DFT-r2SCAN run on Ca₂InGaS₅ [Cmc2₁, no. 36] finished: powder d_eff = 5.27 pm/V, maximum SHG coefficient d for parallel pump and harmonic polarizations = 9.43 pm/V, Miller's rule coefficient Δ = 0.048 pm/V
DFT-r2SCAN run on BaYSi₄N₇ [P6₃mc, no. 186] finished: powder d_eff = 3.27 pm/V, maximum SHG coefficient d for parallel pump and harmonic polarizations = 6.40 pm/V, Miller's rule coefficient Δ = 0.056 pm/V
DFT-r2SCAN run on Ca₄P₂Te [I-42d, no. 122] finished: powder d_eff = 4.27 pm/V, maximum SHG coefficient d for parallel pump and harmonic polarizations = 5.84 pm/V, Miller's rule coefficient Δ = 0.015 pm/V
DFT-r2SCAN run on struvite-type RbMgPO₄·6H₂O finished: powder d_eff = 0.52 pm/V, maximum SHG coefficient d for parallel pump and harmonic polarizations = 0.84 pm/V, Miller's rule coefficient Δ = 0.256 pm/V